When La2FeIrO6 [P21/c] is calculated with DFT-r2SCAN, the conventional cell volume is 248.6 Å³ and the number of atoms in the cell is 20.
We ran DFT-r2SCAN on Gd3Nb4O3 [C2/m] and found that its conventional cell volume is 2178 Å³ and its number of formula units Z is 12.
We ran DFT-r2SCAN on SrCu4S3 [Cmcm] and found that its conventional cell volume (Z = 4) is 545.9 Å³.
When In4O4I3Br [Cm] is calculated with r2SCAN+D3(BJ)-ATM, the conventional cell volume is 559.6 Å³ and the number of atoms in the cell is 24.
When Fe2Ga3 [P-3m1] is calculated with DFT-r2SCAN, the conventional cell volume is 73.55 Å³, the number of atoms in the cell is 5 and the volume per atom is 14.71 Å³.
When Zn5Si [R32] is calculated with DFT-PBE, the conventional cell volume (hexagonal axes) is 295.8 Å³ and the number of formula units Z is 3.
We ran DFT-PBEsol on Hg2In [I4/mmm] and found that its conventional cell volume is 144.5 Å³ and its number of atoms in the cell is 6.
We ran r2SCAN+rVV10 on RaBe2SeBr4 [P-42_1m] and found that its conventional cell volume is 437.4 Å³ and its number of atoms in the cell is 16.
We ran DFT-r2SCAN on Zr3Pd3In2Al [Amm2] and found that its conventional cell volume (18 atoms) is 340.0 Å³ and its volume per atom is 18.89 Å³.
We ran BEEF-vdW on Sr8RhAu2 [C2/m] and found that its conventional cell volume is 941.7 Å³ and its number of atoms in the cell is 22.
We ran DFT-PBEsol on CaRhZn [Pnma] and found that its conventional cell volume (12 atoms) is 223.7 Å³ and its volume per atom is 18.64 Å³.
When MgCdCo4O8 [F-43m] is calculated with PET-OMat-S (machine-learned potential), the conventional cell volume is 572.5 Å³ and the number of atoms in the cell is 56.
We ran r2SCAN+rVV10 on K2Pd3Se4 [Fddd] and found that its conventional cell volume (72 atoms) is 1787 Å³.
We ran DFT-r2SCAN on β-Li3VO4 and found that its conventional cell volume (Z = 2) is 167.5 Å³.
When GaIn3N4 [P-43m] is calculated with PET-OMAD-S (machine-learned potential), the conventional cell volume (8 atoms) is 115.2 Å³ and the volume per atom is 14.40 Å³.
We ran MACE-MPA-0 (machine-learned potential) on Sr4ZnCdSi4O2S12 [P-4] and found that its conventional cell volume (24 atoms) is 563.0 Å³.